First-principles data

With r²SCAN, we obtain for tetragonal AlPdSc2 (P4/mmm) an intensity reflection coefficient at 450 nm of 42 %, an intensity reflection coefficient at 550 nm of 49 %, an intensity reflection coefficient at 633 nm of 50 % and an intensity reflection coefficient at 650 nm of 51 %.